First-principles data

Formula & Symmetry & Theory & Remark & Maximum zone-center phonon frequency (no LO-TO splitting) [cm^-1] \\
\hline
Sr$_2$PdAl$_2$Ga & P$\bar{6}$m2, hexagonal & DFT-PBEsol & without LO-TO splitting & 313 \\
MgCd$_2$F$_6$ & P$\bar{3}$1m, trigonal & DFT-r2SCAN & without LO-TO splitting & 461 \\
Ba8HfTi7O24 & I4mm & DFT-HSE06 & without LO-TO splitting & 824 \\
BiScO3 & C2/c & DFT-r2SCAN & without LO-TO splitting & 662 \\